Simulation summary

crystal & space group & system & method & remark & result \\
\hline
ordered ScAs$_{0.5}$P$_{0.5}$ & R$\bar{3}$m & - & r²SCAN & - & energy above the ground-state hull 3 meV per atom; cohesive energy 5.22 eV atom⁻¹; total DOS at the Fermi energy 0.11 per eV per atom; bare Sommerfeld coefficient 0.52 mJ/(mol K²); density 4.14 g/cm^3 \\
amorphous 57.5In$_2$O$_3$·42.5ZnO & - & - & r²SCAN+rVV10 & a learned potential made the glass & vibrational entropy S$_{vib}$ at 300 K 2.78 k_B per atom; E$_{ZPE}$ 58.7 meV per atom \\
lanthanum gold germanide LaAuGe & P6$_3$mc & element: Au & r²SCAN, harmonic & - & ω$_{upper}$/ω$_{lower}$ of the lowest phonon gap (r2SCAN, 1 if none) 1.22; zero-point energy E$_{ZP}$ from r2SCAN phonons 20.1 meV per atom; r2SCAN vibrational entropy at 298 K 132.6 J/(mol K); mean vibration frequency of gold atoms with the r²SCAN meta-GGA 79 cm⁻¹; average force constant of the Au atoms from the r2SCAN meta-GGA 89 N/m; square root of the one-axis MSD of gold atoms at 0 K calculated with the r²SCAN functional 0.0355 Å \\
Cr-Ir-Rh compound Cr$_{12}$IrRh$_3$ & Fm$\bar{3}$ & - & PBEsol+DMFT & - & Sommerfeld parameter γ 93.62 mJ/(mol K²) \\
chromium silver selenide CrAg$_3$Se$_4$ & P$\bar{4}$3m & - & PBEsol+DMFT & - & Sommerfeld parameter γ 57.208 mJ/(mol K²) \\
ordered Hf$_{0.5}$Ti$_{0.5}$Nb$_3$ & Cmmm & - & r²SCAN & - & energy above the ground-state hull 71 meV per atom; cohesive energy 6.14 eV atom⁻¹; total DOS at the Fermi energy 1.50 per eV per atom; bare Sommerfeld coefficient 14.16 mJ/(mol K²); density 8.89 g/cm^3; heat of formation with spin-orbit effects included 0.066 eV atom⁻¹ \\
molybdenum manganese iron boride Mo$_2$MnFe$_5$B$_2$ & P4/mbm & - & r²SCAN & - & energy above the ground-state hull 224 meV per atom; cohesive energy 5.05 eV atom⁻¹; total DOS at the Fermi energy 0.73 per eV per atom; bare Sommerfeld coefficient 17.2 mJ/(mol K²); density 8.40 g/cm^3 \\
NiPO4 & Cmcm & - & r²SCAN+U & - & energy above the ground-state hull 127 meV per atom; total DOS at the Fermi energy 0.40 per eV per atom; bare Sommerfeld coefficient 5.58 mJ/(mol K²); density 4.04 g/cm^3 \\
Zr$_3$BSe$_2$ & Fddd & - & r²SCAN & - & energy above the ground-state hull 56 meV per atom; cohesive energy 6.02 eV atom⁻¹; total DOS at the Fermi energy 0.26 per eV per atom; bare Sommerfeld coefficient 3.72 mJ/(mol K²); density 6.53 g/cm^3 \\
cobalt monosilicide (CoSi) & Pnma & (100) surface, t$_{film}$ = 10.6 Å & PBEsol+DMFT & - & Sommerfeld parameter γ 11.924 mJ/(mol K²) \\
KSrSc$_6$Au$_8$Ge$_8$ & P3 & - & a learned potential, harmonic, at constant volume, without any electrons' part, on a structure that the potential relaxed and DFT didn't & - & lattice specific heat C$_v$ at 298 K (harmonic phonons, ML potential) 571 J/(mol K) \\
Ba2Ni3F10 & C2/m & - & r²SCAN+U & - & constant-volume heat capacity at 50 K 69 J/(mol K); constant-volume heat capacity at 100 K 170 J/(mol K); constant-volume heat capacity at 200 K 284 J/(mol K); constant-volume heat capacity at 298 K 326 J/(mol K); constant-volume heat capacity at 600 K 362 J/(mol K); constant-volume heat capacity at 1000 K 369 J/(mol K) \\
barium manganese zirconium sulfide Ba$_2$MnZrS$_6$ & P2$_1$/c & - & r²SCAN & - & energy above the ground-state hull 93 meV per atom; cohesive energy 4.79 eV atom⁻¹; total DOS at the Fermi energy 0.11 per eV per atom; bare Sommerfeld coefficient 2.6 mJ/(mol K²); density 4.41 g/cm^3 \\
Sr6ScRu2O12 & C2/m & - & r²SCAN & - & energy above the ground-state hull 0.0 meV per atom; cohesive energy 5.61 eV atom⁻¹; total DOS at the Fermi energy 0.25 per eV per atom; bare Sommerfeld coefficient 12.2 mJ/(mol K²); density 5.42 g/cm^3 \\
Rb2NpO5 & P4/mmm & - & r²SCAN & - & energy above the ground-state hull 153 meV per atom; cohesive energy 4.73 eV atom⁻¹; total DOS at the Fermi energy 0.40 per eV per atom; bare Sommerfeld coefficient 7.52 mJ/(mol K²); density 4.73 g/cm^3; heat of formation with spin-orbit effects included -2.302 eV atom⁻¹ \\
TaMoSi & Pnma & (100) surface, 6.8 Å film & PBEsol+DMFT & - & Sommerfeld parameter γ 4.722 mJ/(mol K²) \\
Sr$_4$NiPtCu$_2$P$_4$ & Imm2 & (001) plane strained biaxially by -1% & PBEsol+DMFT & - & Sommerfeld parameter γ 7.21 mJ/(mol K²) \\
Sc-Co-Al compound Sc$_2$Co$_3$Al & P6$_3$/mmc & at the lattice parameters of Sc$_2$Co$_3$In & PBEsol+DMFT & - & Sommerfeld parameter γ 43.368 mJ/(mol K²) \\
Sc-Ir-Cu compound Sc$_6$Ir$_5$Cu & Cmmm & - & r²SCAN & - & energy above the ground-state hull 4 meV per atom; cohesive energy 6.30 eV atom⁻¹; total DOS at the Fermi energy 0.41 per eV per atom; bare Sommerfeld coefficient 11.6 mJ/(mol K²); density 10.78 g/cm^3; heat of formation with spin-orbit effects included -0.976 eV atom⁻¹ \\
magnesium cobalt arsenide Mg$_2$Co$_3$As & R$\bar{3}$m & - & PBEsol+DMFT & - & Sommerfeld parameter γ 35.256 mJ/(mol K²) \\
Cd3SiO5 & P4/nmm & - & r²SCAN & - & phonon entropy at 50 K 22.5 J/(mol K); phonon entropy at 100 K 67.5 J/(mol K); phonon entropy at 200 K 148.5 J/(mol K); phonon entropy at 298 K 212.4 J/(mol K); phonon entropy at 600 K 345.6 J/(mol K); phonon entropy at 1000 K 454.5 J/(mol K) \\
Mg-Ta-Pt compound MgTaPt$_2$ & P4/mmm & - & r²SCAN & - & softest optical mode frequency at q = 0 (negative if unstable) 89.19 cm⁻¹; orientation-averaged linear thermal expansion coefficient α$_L$(300 K) 9.844 ppm/°C; average Grüneisen parameter at 300 K 2.134; isobaric heat capacity at 300 K 96.88 J/(mol K); entropy S at T = 298.15 K 139.60 J/(mol K) \\
W$_{69}$Y$_{31}$ amorphous alloy & - & - & r²SCAN & a learned potential made the glass & vibrational entropy S$_{vib}$ at 300 K 4.85 k_B per atom; E$_{ZPE}$ 23.4 meV per atom \\
Ca-La-Ag-Cu compound CaLaAgCu & F$\bar{4}$3m & - & r²SCAN & - & softest optical mode frequency at q = 0 (negative if unstable) 55.44 cm⁻¹; orientation-averaged linear thermal expansion coefficient α$_L$(300 K) 15.92 ppm/°C; average Grüneisen parameter at 300 K 1.490; isobaric heat capacity at 300 K 101.76 J/(mol K); entropy S at T = 298.15 K 188.64 J/(mol K) \\